DFT results

Crystal	Space group	Functional	L*	CIELAB a*	b* value	CIELAB chroma C*
tetragonal YMgSb	I4/mmm, No. 139	r2SCAN+rVV10	68	-2	-5	5
RhPt6Ge	Fmmm	r2SCAN meta-GGA	87	0.00	4	4
stannite copper cadmium tin selenide	I-42m, No. 121	r2SCAN meta-GGA	57	-1	-1	1
Y6Al2CO	Fm-3m	r2SCAN meta-GGA	78	5	-2	6
tetragonal YPtCuSi₂	P4/nmm, No. 129	r2SCAN meta-GGA	72	0.00	2	2
tetragonal SrScMgPt₂	I-4m2, No. 119	r2SCAN meta-GGA	72	2	7	7
Zr3Cu	Cmcm	r2SCAN meta-GGA	81	1	1	1
orthorhombic LaYRh₂Ge₄	Immm, No. 71	r2SCAN meta-GGA	73	-2	-1	2
monoclinic Zr₆NbRh₂	C2/m, No. 12	r2SCAN meta-GGA	81	0.00	4	4
Ba3Cu2Sb4	C2/m	r2SCAN+rVV10	71	5	1	5
Y3PtGa3Sn2	P-62m	r2SCAN meta-GGA	79	-3	3	4
orthorhombic Pd₂Pt₃Zn₃	Immm, No. 71	r2SCAN meta-GGA	85	-2	2	3
rhombohedral Fe₃SnGe	R-3m, No. 166	r2SCAN meta-GGA	80	-3	7	8
Ca2Ag3GaGe4	P-4m2	r2SCAN meta-GGA	76	1	-3	3
rhombohedral Y₂P	R-3m, No. 166	r2SCAN+rVV10	60	7	-7	10
orthorhombic Ag₃S₂	Fdd2, No. 43	r2SCAN meta-GGA	56	12	7	14